Calculated properties

formula	space group	method	result
tetragonal CdZn3Si4As8	P-4	r2SCANh	magnetic moment 0.00 μB per formula unit
LaAl	Cmcm	PBE	total spin moment per formula unit 0.00 μB
monoclinic Y4FeAg	C2/c	r2SCAN	total magnetic moment 0.00 μB/formula unit
rutile VO2	P42/mnm	PBE	magnetic moment 1.00 μB per formula unit